Computed values

crystal & symmetry & case & functional & result \\
\hline
Hg3Zn3S4Te2 & Cm & - & optB88-vdW & ΔEf -0.49 eV per atom \\
Ni2PtGa & I-4m2 & - & r2SCAN & density ρ 12.67 g/cm3; signed distance to the hull of all other phases (positive above) 30 meV atom⁻¹; atomisation energy per atom 4.82 eV per atom; density of states at the Fermi level 1.18 per eV per atom \\
NbW3(PO4)6 & P1 & - & r2SCAN+U & total spin magnetic moment with spin-orbit coupling 4.85 μB per formula unit \\
Ni2HfSb & P63/mmc & neutral Sb vacancy, Sb-rich & r2SCAN & energy of formation with atoms fixed at their unrelaxed positions 3.33 eV \\